r2SCAN+rVV10 run on CaY3Te4 (space group Cmmm) finished: density of electronic states at ε_F = 0.51 per eV per atom
DFT (r2SCAN) run on ordered ZrAs0.25P0.75 (space group R-3m) finished: density of electronic states at ε_F = 0.43 per eV per atom
DFT (r2SCAN) run on SrCa10Mg2 (space group Fmmm) finished: density of electronic states at ε_F = 1.12 per eV per atom
DFT (r2SCAN) run on Y2Fe17C2 (space group C2/m) finished: density of electronic states at ε_F = 0.47 per eV per atom
DFT (r2SCAN) run on CaAu3Ge2 (space group C2/m) finished: density of electronic states at ε_F = 0.32 per eV per atom
DFT (r2SCAN) run on SrAu2Al3 (space group C2/m) finished: density of electronic states at ε_F = 0.43 per eV per atom
DFT (r2SCAN) run on MnP-type PtGe (space group Pnma) finished: density of electronic states at ε_F = 0.24 per eV per atom
DFT (r2SCAN) run on Ti3MoIr2 (space group Cmmm) finished: density of electronic states at ε_F = 0.37 per eV per atom
DFT (r2SCAN) run on Ca2Ni3AgAs4 (space group P-4m2) finished: density of electronic states at ε_F = 0.33 per eV per atom
DFT (r2SCAN) run on Pd (space group R-3m) finished: density of electronic states at ε_F = 1.28 per eV per atom
DFT (r2SCAN) run on ScZrInAl (space group P4mm) finished: density of electronic states at ε_F = 0.70 per eV per atom
DFT (r2SCAN) run on NiPd7Pt4 (space group P-3m1) finished: density of electronic states at ε_F = 1.34 per eV per atom
DFT (r2SCAN) run on Sc4Pd5Al (space group P4/mmm) finished: density of electronic states at ε_F = 0.55 per eV per atom
DFT (r2SCAN) run on Cu4Zn3 (space group I4/mmm) finished: density of electronic states at ε_F = 0.25 per eV per atom
DFT (r2SCAN) run on NdAu2Ge2 (space group I4/mmm) finished: density of electronic states at ε_F = 0.25 per eV per atom
DFT (r2SCAN) run on Ta3RhBe8 (space group P3m1) finished: density of electronic states at ε_F = 0.34 per eV per atom
DFT (r2SCAN) run on La3Ru2Ga2 (space group P2_1/m) finished: density of electronic states at ε_F = 0.75 per eV per atom
DFT (r2SCAN) run on La13Ag2 (space group P-1) finished: density of electronic states at ε_F = 1.20 per eV per atom
r2SCAN+rVV10 run on HfZrBi4 (space group P2/m) finished: density of electronic states at ε_F = 0.36 per eV per atom
DFT (r2SCAN) run on BaSrAgIn (space group Amm2) finished: density of electronic states at ε_F = 0.81 per eV per atom
DFT (r2SCAN) run on TiAl3C3 (space group P63/mmc) finished: density of electronic states at ε_F = 0.20 per eV per atom
r2SCAN+rVV10 run on ordered VTe1.5Se0.5 (space group Pm) finished: density of electronic states at ε_F = 0.44 per eV per atom
r2SCAN+rVV10 run on AgNp2I8 (space group C2/m) finished: density of electronic states at ε_F = 0.33 per eV per atom
DFT (r2SCAN) run on CrB-type VB finished: density of electronic states at ε_F = 0.28 per eV per atom